| Formula | Symmetry | Theory | Result |
|---|---|---|---|
| SrRh2Sb2 | P3_221 | HSE12s | conventional cell volume 360.8 Å³; number of formula units Z 3; volume per atom 24.06 Å³ |
| Y3Mn3Zn2N2 | R-3m | PET-OMat-S (machine-learned potential) | unit cell volume (hexagonal axes, Z = 6) 998.2 Å³ |